Simulation summary

BEEF-vdW gives TiHf2S2Se4 (C2, No. 5) a unit cell volume of 458.0 Å³, a number of formula units Z of 2 and a volume per atom of 25.44 Å³.